r²SCAN gives Ni8Sn2Ge (Immm) a unit cell volume of 282.9 Å³ and a number of atoms in the cell of 22.

vdW-DF-cx gives IrBa2I2 (#164) a unit cell volume of 207.2 Å³ and a number of formula units Z of 1.

MACE-MPA-0 (machine-learned potential) gives TaScSbP (#186) a unit cell volume of 157.4 Å³ and a number of atoms in the cell of 8.

r²SCAN gives Na2Ti2Sb2O (I4/mmm) a unit cell volume (14 atoms) of 286.7 Å³.

r²SCAN+rVV10 gives PaLa3O7 (#63) a unit cell volume (44 atoms) of 716.3 Å³.

MACE-MPA-0 (machine-learned potential) gives ZnSiO3 (#12) a unit cell volume of 197.8 Å³ and a number of formula units Z of 4.

WC predicts that Mg4Na2Cs2SbAs3 (#107) has a unit cell volume of 719.7 Å³ and a number of formula units Z of 2.

B1WC gives MoN2 (#187) a unit cell volume of 27.60 Å³ and a number of formula units Z of 1.